First-principles data

## single-layer HfSe2 in contact with Td-MoTe2
r2SCAN+rVV10 results
energy per unit area to separate the interface into unrelaxed slabs: 0.252 J m⁻²
interfacial separation d_int: 3.421 Å
contact work function: 4.618 eV
vacuum level with the sheet relative to that without it: 0.383 eV